{"compound": "cubic TiN(100)/tetragonal BaS3(001)", "method": "r2SCAN+rVV10", "remark": "this method failed a lab check: work of separation", "ideal work of separation [J/m^2]": 0.655}
{"compound": "hexagonal Yb3Si5(10-10)/tetragonal Ti5Si4(100)", "method": "r2SCAN+rVV10", "ideal work of separation [J/m^2]": 2.78, "minimum atom–atom distance between film and substrate [Å]": 2.31, "contact potential difference Φ(Yb3Si5) − Φ(Ti5Si4) [eV]": 0.32}
{"compound": "hexagonal MoS2(0001)/tetragonal Cu2HgSiTe4(103)", "method": "r2SCAN+rVV10", "ideal work of separation [J/m^2]": 0.28, "minimum atom–atom distance between film and substrate [Å]": 2.28, "interface dipole potential [eV]": -0.10}
{"compound": "413 MAX phase AlTi4N3(0001)/monoclinic LaNbO4(22-1)", "method": "r2SCAN+rVV10", "remark": "this method failed a lab check: work of separation", "ideal work of separation [J/m^2]": 2.50}
{"compound": "cubic ScPt(111)/hexagonal MoS2(0001)", "method": "r2SCAN+rVV10", "remark": "this method failed a lab check: work of separation", "ideal work of separation [J/m^2]": 1.16}
{"compound": "cubic ScAl3(100)/rhombohedral NiS(11-20)", "method": "r2SCAN+rVV10", "ideal work of separation [J/m^2]": 2.78, "minimum atom–atom distance between film and substrate [Å]": 2.32, "contact potential difference Φ(ScAl3) − Φ(NiS) [eV]": -1.83}
{"compound": "I41/amd Sn(110) on P63/mmc Nb4AlC3(0001)", "method": "r2SCAN+rVV10", "ideal work of separation [J/m^2]": 3.11, "minimum atom–atom distance between film and substrate [Å]": 2.87, "contact potential difference Φ(Sn) − Φ(Nb4AlC3) [eV]": -0.0632}
{"compound": "Fm-3m CsF(100) on P63/mmc YCuO2(11-22)", "method": "r2SCAN+rVV10", "ideal work of separation [J/m^2]": 0.823, "minimum atom–atom distance between film and substrate [Å]": 2.23, "interface dipole potential [eV]": -2.94}
{"compound": "tetragonal NiSi3P4(102)/columbite-type MgNb2O6(110), fit 2", "method": "r2SCAN+rVV10", "ideal work of separation [J/m^2]": 0.803, "minimum atom–atom distance between film and substrate [Å]": 1.66, "interface dipole potential [eV]": 1.00}
{"compound": "Nb(110)–Ni2Si(100) interface", "method": "r2SCAN+rVV10", "remark": "this method failed its lab check", "ideal work of separation [J/m^2]": 4.26, "W_ad (capped at 2γ_metal) [J/m^2]": 4.26, "contact angle [deg]": 44}
{"compound": "cubic CdS(110)/tetragonal CdSnAs2(100), fit 2", "method": "r2SCAN+rVV10", "ideal work of separation [J/m^2]": 0.498, "minimum atom–atom distance between film and substrate [Å]": 2.49, "interface dipole potential [eV]": 0.689}
{"compound": "P63mc ZnO(11-20) on P-4m2 AlInP2(112) [zincblende (110)]", "method": "r2SCAN+rVV10", "ideal work of separation [J/m^2]": 1.20, "minimum atom–atom distance between film and substrate [Å]": 1.68, "interface dipole potential [eV]": 0.02}
{"compound": "tetragonal Sr2TiO4(001)/tetragonal In2S3(001)", "method": "r2SCAN+rVV10", "ideal work of separation [J/m^2]": 1.05, "minimum atom–atom distance between film and substrate [Å]": 2.21, "interface dipole potential [eV]": -3.38}
{"compound": "trigonal CaMg2N2(10-11)/tetragonal GeO2(100)", "method": "r2SCAN+rVV10", "ideal work of separation [J/m^2]": 0.76, "minimum atom–atom distance between film and substrate [Å]": 2.10, "interface dipole potential [eV]": -1.94}
{"compound": "cubic BP(110)/cubic SrTiO3(110)", "method": "r2SCAN+rVV10", "ideal work of separation [J/m^2]": 1.47, "minimum atom–atom distance between film and substrate [Å]": 1.44, "interface dipole potential [eV]": 1.68}
{"compound": "D03 LaMg3(100)/Co2Si-type Ni2Ge(100)", "method": "r2SCAN+rVV10", "ideal work of separation [J/m^2]": 2.78, "minimum atom–atom distance between film and substrate [Å]": 2.64, "contact potential difference Φ(LaMg3) − Φ(Ni2Ge) [eV]": -1.69}
{"compound": "Al(001) on MgB-ended MgB2(10−14) (aluminium diboride structure)", "method": "r2SCAN+rVV10", "ideal work of separation [J/m^2]": 1.93, "W_ad (capped at 2γ_metal) [J/m^2]": 1.93, "contact angle [deg]": 52, "interface spacing [Å]": 1.79}
{"compound": "trigonal Sb2Te(0001)/rhombohedral KLaO2(0001)", "method": "r2SCAN+rVV10", "remark": "this method failed a lab check: work of separation", "ideal work of separation [J/m^2]": 0.279}
{"compound": "hexagonal ScB2(11-20)/cubic YP(100)", "method": "r2SCAN+rVV10", "ideal work of separation [J/m^2]": 1.67, "minimum atom–atom distance between film and substrate [Å]": 2.01, "contact potential difference Φ(ScB2) − Φ(YP) [eV]": -0.24}
{"compound": "Ru(0001) on ZnF2(110) (rutile structure)", "method": "r2SCAN+rVV10", "remark": "this method failed a lab check: a work of adhesion's change between two substrates", "ideal work of separation [J/m^2]": 0.93, "W_ad (capped at 2γ_metal) [J/m^2]": 0.93, "contact angle [deg]": 136}
{"compound": "rhombohedral Sb2Te3(0001)/trigonal BaZnO2(0001)", "method": "r2SCAN+rVV10", "ideal work of separation [J/m^2]": 0.73, "minimum atom–atom distance between film and substrate [Å]": 1.94, "interface dipole potential [eV]": 0.76}
{"compound": "Tl(0001)–LaGaO3(100) interface", "method": "r2SCAN+rVV10", "remark": "this method failed a lab check: a work of adhesion's change between two substrates", "ideal work of separation [J/m^2]": 0.56, "W_ad (capped at 2γ_metal) [J/m^2]": 0.56, "contact angle [deg]": 79}
{"compound": "orthorhombic ScAlN2(010) [wurtzite (10-10)]/monoclinic TaON(100)", "method": "r2SCAN+rVV10", "ideal work of separation [J/m^2]": 1.81, "minimum atom–atom distance between film and substrate [Å]": 2.08, "interface dipole potential [eV]": -0.964}
{"compound": "Nb(110)–diamond-type C(110) interface", "method": "r2SCAN+rVV10", "remark": "this method failed its lab check", "ideal work of separation [J/m^2]": 5.68, "W_ad (capped at 2γ_metal) [J/m^2]": 4.96, "contact angle [deg]": 0}
{"compound": "cubic TmAu(111)/tetragonal LuPO4(110)", "method": "r2SCAN+rVV10", "remark": "this method failed a lab check: work of separation", "ideal work of separation [J/m^2]": 1.19}
{"compound": "hexagonal BaAg5(11-21)/orthorhombic AlInN2(010) [wurtzite (10-10)]", "method": "r2SCAN+rVV10", "remark": "this method failed a lab check: work of separation", "ideal work of separation [J/m^2]": 1.84}
{"compound": "B2 PrCd(110)/cubic Mg2Ge(110)", "method": "r2SCAN+rVV10", "remark": "this method failed a lab check: work of separation", "ideal work of separation [J/m^2]": 1.54}
{"compound": "TiN(001) on ZrO2-ended BaZrO3(001) (cubic perovskite structure)", "method": "r2SCAN+rVV10", "remark": "this method failed a lab check: a work of adhesion's change between two substrates", "ideal work of separation [J/m^2]": 0.90, "W_ad (capped at 2γ_metal) [J/m^2]": 0.90, "contact angle [deg]": 120}
{"compound": "cubic LaSb(100)/fcc Cu(100), fit 3", "method": "r2SCAN+rVV10", "ideal work of separation [J/m^2]": 1.73, "minimum atom–atom distance between film and substrate [Å]": 2.57, "contact potential difference Φ(LaSb) − Φ(Cu) [eV]": -0.719}
{"compound": "orthorhombic K2PtS2(001)/tetragonal ZnF2(100)", "method": "r2SCAN+rVV10", "ideal work of separation [J/m^2]": 0.400, "minimum atom–atom distance between film and substrate [Å]": 2.64, "interface dipole potential [eV]": -2.67}
{"compound": "tetragonal MoSi2(001)/monoclinic Ta2O5(110)", "method": "r2SCAN+rVV10", "remark": "this method failed a lab check: work of separation", "ideal work of separation [J/m^2]": 1.27}
{"compound": "I-42d ZnGeP2(110) on Pm-3m Rb3AuO(110)", "method": "r2SCAN+rVV10", "ideal work of separation [J/m^2]": 0.49, "minimum atom–atom distance between film and substrate [Å]": 3.40}